Computed values

Task: estimate the SCAN+rVV10 result for LiBC₄N₄ (P4̄3m).
Answer: mean atomic volume 16.2 Å³ per atom

Q: What does r2SCAN give for ordered In₀.₂₅Ga₀.₇₅N (Pmm2)?
A: The mean atomic volume is 12.4 Å³ per atom.

Q: What does EAM (force field) give for TiTa₅Pt₂ (P4̄m2)?
A: The mean atomic volume is 18.0 Å³ per atom.

Task: estimate the r2SCAN result for NbRh₇ (Fm3̄m).
Answer: mean atomic volume 14.1 Å³ per atom